Computed values

## orthorhombic BaPdSi$_{2}$Ge in Fmm2
PET-OMat-S (machine-learned potential) results
unit cell volume (Z = 4): 420.5 Å³

## rhombohedral MgCdO$_{2}$ in R3m
PBEsol+D3(BJ) results
volume of the conventional unit cell (hexagonal axes): 163.9 Å³
number of formula units Z: 3
volume per atom: 13.66 Å³

## triclinic K$_{2}$SnH$_{2}$S$_{3}$ in P1
r²SCAN results
unit-cell volume (Z = 1): 195.0 Å³

## monoclinic Cd$_{2}$Sn$_{2}$BiAs$_{3}$ in C2
PET-OMat-S+D3(BJ) (machine-learned potential) results
cell volume (16 atoms): 487.6 Å³

## monoclinic CdSc$_{2}$In in C2/m
r²SCAN results
cell volume V: 176.5 Å³
number of atoms in the cell: 8

## stannite Ag$_{2}$ZnSnS$_{4}$
r²SCAN results
unit cell volume: 366.7 Å³
number of formula units Z: 2

## orthorhombic AgPtCuAl in Pmmm
OFR2 results
unit cell volume: 56.79 Å³
number of formula units Z: 1
volume per atom: 14.20 Å³

## Hf3Pt2NiAl3 in P-62m
optB88-vdW results
unit-cell volume (Z = 1): 152.4 Å³
volume per atom: 16.94 Å³

## Sr2AgO2Br in R-3m
SCAN results
unit-cell volume (hexagonal axes): 415.5 Å³
number of formula units Z: 3

## NaCl-type HgTe
r2SCAN+rVV10 results
unit cell volume (Z = 4): 220.9 Å³

## rhombohedral In$_{2}$Sc$_{3}$N$_{5}$ in R3m
optPBE-vdW results
unit cell volume (hexagonal axes): 458.6 Å³
number of formula units Z: 3
volume per atom: 15.29 Å³

## orthorhombic Ti$_{2}$AlSi$_{2}$ in Immm
r2SCAN+SOC results
conventional cell volume: 149.2 Å³
number of formula units Z: 2